Computed values

With r²SCAN+rVV10, we obtain for CuAuSeO4 (P1) a unit cell volume of 1009 Å³ and a number of formula units Z of 11.
With HSEsol, we obtain for FeCo3B2 (Fmm2, No. 42) a unit cell volume of 209.5 Å³, a number of atoms in the cell of 24 and a volume per atom of 8.728 Å³.
Calculations on Al7Sn2GeSiSb7 (P3m1, No. 156) with r²SCAN+rVV10 yield a unit cell volume of 520.0 Å³ and a number of atoms in the cell of 18.
With DFT (r2SCAN), we obtain for Cs3LiSn4 (Cmcm, No. 63) a unit cell volume of 1329 Å³, a number of formula units Z of 4 and a volume per atom of 41.53 Å³.
Calculations on Rb2AgAuBr6 (C2/m, No. 12) with HSEsol yield a unit cell volume (Z = 2) of 660.4 Å³.
With DFT (r2SCAN), we obtain for Ba4As2HBr (R-3m) a unit cell volume (hexagonal axes) of 852.4 Å³ and a number of atoms in the cell of 24.
Calculations on TaMo5HTe8 (P31) with DFT (r2SCAN) yield a unit cell volume of 1123 Å³ and a number of atoms in the cell of 45.
Calculations on Cu5Au (P2/m) with hybrid DFT (HSE06) yield a unit cell volume of 77.84 Å³ and a number of atoms in the cell of 6.
Calculations on RuMnAl2 (P4/mmm, No. 123) with DFT (PBEsol) yield a unit cell volume (4 atoms) of 52.18 Å³.
With DFT (r2SCAN), we obtain for CaPt3ZnAl (P2/m, No. 10) a unit cell volume (Z = 1) of 105.4 Å³ and a volume per atom of 17.57 Å³.
With r²SCAN+rVV10, we obtain for Ni4Bi2S (Cmcm, No. 63) a unit cell volume (Z = 4) of 446.3 Å³.
With PBE+U, we obtain for TlCoO2 (Pna21) a unit cell volume (16 atoms) of 253.8 Å³ and a volume per atom of 15.86 Å³.
With hybrid DFT (HSE06), we obtain for YMnFeO4 (P2_1/c, No. 14) a unit cell volume (28 atoms) of 357.6 Å³.
With WC, we obtain for beta-PbO2 (P42/mnm) a unit cell volume of 88.75 Å³, a number of atoms in the cell of 6 and a volume per atom of 14.79 Å³.
Calculations on Zr4C3N (Pm-3m) with MACE-MPA-0 (machine-learned potential) yield a unit cell volume of 103.0 Å³, a number of atoms in the cell of 8 and a volume per atom of 12.88 Å³.
With DFT (r2SCAN), we obtain for BaCuSeF (P4/nmm, No. 129) a unit cell volume of 163.2 Å³, a number of atoms in the cell of 8 and a volume per atom of 20.41 Å³.
Calculations on Li7Ag5Sb4 (P-43m) with DFT (PBE) yield a unit cell volume (Z = 1) of 299.5 Å³.
With r²SCAN+rVV10, we obtain for Mg3Fe2O4(OH)4 (P-3m1, No. 164) a unit cell volume of 156.4 Å³, a number of formula units Z of 1 and a volume per atom of 9.200 Å³.
Calculations on skutterudite Sn3Ir2Se3 with r²SCAN+rVV10 yield a unit cell volume (hexagonal axes) of 2176 Å³ and a number of atoms in the cell of 96.
Calculations on CdCuB4H16 (Cmm2, No. 35) with PET-OMat-S (machine-learned potential) yield a unit cell volume of 390.4 Å³ and a number of formula units Z of 2.
With BEEF-vdW, we obtain for Ta3Cu2 (I4/mmm) a unit cell volume of 160.5 Å³ and a number of atoms in the cell of 10.
With r²SCAN-L, we obtain for Cd4AsPAt2 (I-4, No. 82) a unit cell volume of 552.4 Å³ and a number of formula units Z of 2.
Calculations on tetragonal BaZn2As2 with AM05 yield a unit cell volume (Z = 2) of 223.3 Å³.
With PET-OMat-S+D3(BJ) (machine-learned potential), we obtain for anorpiment (As2S3) a unit cell volume of 472.0 Å³ and a number of atoms in the cell of 20.
With DFT (r2SCAN), we obtain for HgZn4STe4 (R3m, No. 160) a unit cell volume (hexagonal axes) of 839.7 Å³, a number of formula units Z of 3 and a volume per atom of 27.99 Å³.
With DFT (r2SCAN), we obtain for aluminate sodalite Cd4Al6O12S a unit cell volume (46 atoms) of 691.4 Å³ and a volume per atom of 15.03 Å³.
Calculations on La14Co3Au6 (P3m1) with DFT (r2SCAN) yield a unit cell volume (Z = 1) of 678.5 Å³.
With r²SCAN+rVV10, we obtain for K2NaAl3Sn15 (P1, No. 1) a unit cell volume of 674.9 Å³, a number of formula units Z of 1 and a volume per atom of 32.14 Å³.
Calculations on MgFeO3 (R-3, No. 148) with DFT (PBEsol) yield a unit cell volume (hexagonal axes) of 282.2 Å³ and a number of formula units Z of 6.
With DFT (r2SCAN), we obtain for Ga3SiCN3 (Pmn2_1, No. 31) a unit cell volume of 177.4 Å³ and a number of atoms in the cell of 16.
With r²SCAN+rVV10, we obtain for Ni12GaTe20Cl3 (C2/m, No. 12) a unit cell volume of 3432 Å³ and a number of atoms in the cell of 144.
Calculations on InGaAsSb (Pmm2, No. 25) with DFT (PBEsol) yield a unit cell volume of 113.6 Å³ and a number of formula units Z of 1.